Calculated properties

Formula; Space group; Method; Refractive index along c* at a wavelength of 589 nm; Refractive index along the b axis at 589 nm; Refractive index n_a at 589 nm
Cs3Nd2S6Sm; C2/m; r2SCAN+rVV10 shifted to the HSE06 gap; 2.22; 2.32; 2.32